* BiGaIr2S6 in P21/m: r²SCAN magnitude of CQ(Ga) 25.0 MHz, highest NQR transition frequency for Ga 14.3 MHz
* BaZrSi2O7 in P2_1/c, #14: r²SCAN magnitude of CQ(Zr) 18.3 MHz, highest NQR transition frequency for Zr 5.43 MHz
* CaLa2Cu in P4mm, #99: r²SCAN magnitude of CQ(Cu) 5.24 MHz, highest NQR transition frequency for Cu 2.62 MHz
* NaInSnSe4 in I-4: r2SCAN+rVV10 magnitude of CQ(In) 56.2 MHz, highest NQR transition frequency for In 9.37 MHz, Sn-site Vzz 9.04 ×10²¹ V/m², asymmetry parameter η of the Sn EFG tensor 0.00, Se-site Vzz -29.1 ×10²¹ V/m², asymmetry parameter η of the Se EFG tensor 0.82